{"formula": "In5Ga5Bi", "sg": "P-6m2", "xc": "r²SCAN", "imaginary part of the interband dielectric function at 0.5 eV": 149, "imaginary part of the interband dielectric function at 0.75 eV": 98, "imaginary part of the interband dielectric function at 1 eV": 91, "imaginary part of the interband dielectric function at 1.25 eV": 65, "imaginary part of the interband dielectric function at 1.5 eV": 54, "imaginary part of the interband dielectric function at 2 eV": 27}
{"formula": "orthorhombic Y6Pd2In", "sg": "Immm", "xc": "r²SCAN", "unscreened Drude plasma energy [eV]": 1.58, "minimum unscreened plasma energy over polarizations [eV]": 1.43, "lowest plasmon energy [eV]": 12.06, "plasmonic quality factor −ε1/ε2 at 633 nm": 0.22, "solar absorptance of an opaque sample [%]": 43, "daylight transmission at 10 nm thickness [%]": 30}